Simulation summary

## tetragonal NbIr₃Al₂ (space group P4/mmm)
GAM results
unit cell volume: 86.16 Å³
number of atoms in the cell: 6

## hexagonal Hf₄Sn₃ (space group P6/mmm)
DFT (PBEsol) results
unit cell volume: 150.5 Å³
number of formula units Z: 1

## hexagonal CeNiSiH₂ (space group P6₃/mmc)
DFT (r2SCAN) results
unit cell volume: 116.2 Å³
number of atoms in the cell: 10
volume per atom: 11.62 Å³

## tetragonal Eu₂SeTe (space group P4/mmm)
PET-OMat-S (machine-learned potential) results
unit cell volume: 128.7 Å³
number of formula units Z: 1
volume per atom: 32.16 Å³

## tetragonal LaScAl₂ (space group P4/mmm)
BEEF-vdW results
unit cell volume: 93.05 Å³
number of atoms in the cell: 4

## LaB6 (space group Pm-3m)
DFT (r2SCAN) results
unit cell volume (Z = 1): 71.61 Å³

## monoclinic NaI₂O₄F₃ (space group C2/m)
DFT (r2SCAN) results
unit cell volume (20 atoms): 299.8 Å³
volume per atom: 14.99 Å³

## monoclinic K₂Fe₃O₄ (space group C2/c)
PBE+U results
unit cell volume (Z = 4): 555.8 Å³